Compound & Space group & Method & Heat of formation [eV per atom] \\
\hline
GdCuGe & P63/mmc & r²SCAN & -0.7 \\
Y4FeCl4 & C2/c & r2SCAN+rVV10 & -1.6 \\
Sc4FeGa3 & P4/mmm & r²SCAN & -0.5 \\
BaSr3Pd & Pm-3m & GGA-PBEsol & -0.2 \\
Ba2Pt3AgSn4 & P-4m2 & r²SCAN & -0.8 \\
CuAlP2S6 & R3 & r2SCAN+rVV10 & -0.5 \\
LiYB & Cmcm & r²SCAN & -0.3 \\
Ir6Pb5Ge & R32 & r²SCAN & 0.1 \\